1. alpha-CoI2 (P-3m1): r2SCAN+U+rVV10 mean on site force constant (Co) 67 N/m, mean on site force constant (I) 65 N/m
2. C15b AuBe5: r2SCAN meta-GGA mean on site force constant (Au) 129 N/m, mean on site force constant (Be) 127 N/m
3. Cd2SnGeP4 (I-4): r2SCAN meta-GGA mean on site force constant (Cd) 93 N/m, mean on site force constant (Sn) 185 N/m, mean on site force constant (Ge) 200 N/m, mean on site force constant (P) 166 N/m
4. Mn2P2S7 (C2): r2SCAN meta-GGA mean on site force constant (Mn) 100 N/m, mean on site force constant (P) 357 N/m, mean on site force constant (S) 155 N/m
5. Bi4SnSe7 (P-3m1): r2SCAN+rVV10 mean on site force constant (Bi) 85 N/m, mean on site force constant (Sn) 51 N/m, mean on site force constant (Se) 71 N/m
6. Sn3S4 (C2/m): r2SCAN+rVV10 mean on site force constant (Sn) 102 N/m, mean on site force constant (S) 94 N/m
7. YAgSe2 (P-421m): r2SCAN meta-GGA mean on site force constant (Ag) 42 N/m, mean on site force constant (Y) 102 N/m, mean on site force constant (Se) 97 N/m
8. BaSr2S3 (P-3m1): r2SCAN+rVV10 mean on site force constant (Ba) 83 N/m, mean on site force constant (Sr) 81 N/m, mean on site force constant (S) 74 N/m
9. Na8HfSb4 (Fd-3m): r2SCAN+rVV10 mean on site force constant (Na) 27 N/m, mean on site force constant (Hf) 204 N/m, mean on site force constant (Sb) 82 N/m
10. Sr2GaSbSe5 (Cmc21): r2SCAN+rVV10 mean on site force constant (Sr) 64 N/m, mean on site force constant (Ga) 145 N/m, mean on site force constant (Sb) 101 N/m, mean on site force constant (Se) 89 N/m
11. GaTaO4 (C2/m): r2SCAN meta-GGA mean on site force constant (Ga) 272 N/m, mean on site force constant (Ta) 640 N/m, mean on site force constant (O) 263 N/m
12. CuPdO2 (Pmna): r2SCAN meta-GGA mean on site force constant (Cu) 217 N/m, mean on site force constant (Pd) 352 N/m, mean on site force constant (O) 239 N/m
13. K3Cu2O4 (Cmcm): r2SCAN meta-GGA mean on site force constant (K) 50 N/m, mean on site force constant (Cu) 324 N/m, mean on site force constant (O) 171 N/m
14. Ca2Ge7O16 (P-4b2): r2SCAN meta-GGA mean on site force constant (Ca) 143 N/m, mean on site force constant (Ge) 519 N/m, mean on site force constant (O) 284 N/m
15. Bi3InSn2Se8 (C2/m): r2SCAN+rVV10 mean on site force constant (Bi) 88 N/m, mean on site force constant (In) 85 N/m, mean on site force constant (Sn) 65 N/m, mean on site force constant (Se) 78 N/m
16. ordered Cd0.5Zn0.5Se (Pmn21): r2SCAN+rVV10 mean on site force constant (Cd) 96 N/m, mean on site force constant (Zn) 92 N/m, mean on site force constant (Se) 129 N/m
17. CuZrNS (R-3m): r2SCAN meta-GGA mean on site force constant (Cu) 61 N/m, mean on site force constant (Zr) 260 N/m, mean on site force constant (N) 236 N/m, mean on site force constant (S) 125 N/m
18. TaVC2 (R-3m): r2SCAN meta-GGA mean on site force constant (Ta) 290 N/m, mean on site force constant (V) 165 N/m, mean on site force constant (C) 264 N/m
19. Hg2CdS3 (Cmc21): r2SCAN+rVV10 mean on site force constant (Hg) 69 N/m, mean on site force constant (Cd) 96 N/m, mean on site force constant (S) 119 N/m
20. Sb2S3 (P21/c): r2SCAN+rVV10 mean on site force constant (Sb) 147 N/m, mean on site force constant (S) 107 N/m
21. SrVTeO6 (P312): r2SCAN meta-GGA mean on site force constant (Sr) 88 N/m, mean on site force constant (V) 381 N/m, mean on site force constant (Te) 706 N/m, mean on site force constant (O) 222 N/m
22. K2Li3FeO4 (P21/c): r2SCAN+U mean on site force constant (K) 50 N/m, mean on site force constant (Li) 83 N/m, mean on site force constant (Fe) 362 N/m, mean on site force constant (O) 156 N/m
23. cubic Si3N4: r2SCAN meta-GGA mean on site force constant (Si) 472 N/m, mean on site force constant (N) 423 N/m
24. Ga2TeSe2 (I41md): r2SCAN+rVV10 mean on site force constant (Ga) 151 N/m, mean on site force constant (Te) 96 N/m, mean on site force constant (Se) 139 N/m